Simulation summary

Task: estimate the r2SCAN+rVV10 result for WTe2 in C2/m.
Answer: states at the Fermi level 0.15 per eV per atom

Q: What does r2SCAN give for YAuIn in P63/mmc?
A: The states at the Fermi level is 0.45 per eV per atom.

Q: What does r2SCAN give for YRh$_2$Sb in P2$_1$/m, no. 11?
A: The states at the Fermi level is 0.45 per eV per atom.

Q: What does r2SCAN give for Ti$_4$Ta$_2$WMo$_2$ in P$\bar{1}$, no. 2?
A: The states at the Fermi level is 0.94 per eV per atom.

Q: What does r2SCAN+U give for FeCr$_3$(PO$_4$)$_6$ in P1, no. 1?
A: The states at the Fermi level is 0.21 per eV per atom.

Q: What does r2SCAN give for Sc$_8$Te in P$\bar{6}$2m, no. 189?
A: The states at the Fermi level is 0.97 per eV per atom.

Task: estimate the r2SCAN result for LaMgCo in Cmcm.
Answer: states at the Fermi level 0.43 per eV per atom

Q: What does r2SCAN give for Hf$_2$RuGa$_2$ in P4/mbm, no. 127?
A: The states at the Fermi level is 0.34 per eV per atom.